Crystal & Symmetry & Case & Functional & Remark & Surface ionization potential [eV] \\
\hline
BiSbSe3 & Pmn21 & sheet, 3 layers & SG4 & doubtful & 4.85 \\
Ba2NiF6 & I4/mmm & (001) surface, ending in half a plane of Ba over F, from the bulk band edges & HSE06 & - & 6.51 \\
HgCd₄Te₅(010) surface & Cm & 6.9-Å-thick slab & r2SCAN & - & 5.41 \\
Zn₂CaSrF₈(112) surface & I4̄ & F-terminated, with F and F beneath, from the bulk band edges & HSE06 & - & 10.22 \\
Zn₅MgO₆(100) surface & C2/m & 12.8-Å-thick slab & EV93 & - & 4.33 \\
CaMg3(CO3)4 & R32 & (10-11) surface, ending in O over O and C, from the bulk band edges & r2SCAN & - & 7.03 \\
Sr3In2O6 & I4/mmm & (103) surface, ending in Sr over 2 O, from the bulk band edges & r2SCAN & - & 3.42 \\
BeSr₂Si₂O₇(201) surface & P4̄2₁m & - & r2SCAN & - & 5.66 \\